Within r2SCAN+U+rVV10, MoReCl₇ [Cmc2₁, #36] is found to have a formation energy of -0.96 eV per atom. Tl₃V₂Br₉ [P6₃/mmc, #194] was studied in r2SCAN+U+rVV10, where its formation energy equals -1.02 eV per atom. SrPd [Cmcm, #63] was studied in r²SCAN, where its formation energy equals -0.61 eV per atom. Within DFT-LDA, akimotoite (MgSiO3) [R-3] is found to have a formation energy of -3.16 eV per atom. In experiments on MgSiO3 (R-3), the formation enthalpy is -1509 kJ/mol (akimotoite, 298 K). Within r2SCAN+U+rVV10, Ni₇O₈ [Fm-3m, #225] is found to have a formation energy of -1.16 eV per atom. Na₂Mg₃Cl₈ [R-3m, #166] was studied in r2SCAN+rVV10, where its formation energy equals -2.20 eV per atom. LaYW₂C₃ [Cm, #8] was studied in r²SCAN, where its formation energy equals -0.28 eV per atom. Within r²SCAN, AgCd [Pmma, #51] is found to have a formation energy of -0.07 eV per atom. In the lab, AgCd (Pm-3m) shows a formation enthalpy of -10.9 kJ/mol (298 K). Sr₃Ca₃P₂N₂ [R32, #155] was studied in GGA-PBEsol, where its formation energy equals -0.99 eV per atom. Within r²SCAN, SrCaPd2H4 [P4/mmm] is found to have a formation energy of -0.59 eV per atom. Within r²SCAN, Li₃IrPd [R-3m, #166] is found to have a formation energy of -0.27 eV per atom. LiBeB2N3 [Cm] was studied in r²SCAN, where its formation energy equals -1.20 eV per atom.